Calculated properties

Within DFT-r2SCAN, cubic Cd$_2$PdLi (Fm$\bar{3}$m, no. 225) is found to have a mean atomic volume of 17.0 Å^3/atom. monoclinic ScYK$_2$Te$_4$ (P2/m, no. 10) was studied in PET-MAD-S 1.6+D3(BJ) (machine-learned potential), where its mean atomic volume equals 33.2 Å^3/atom.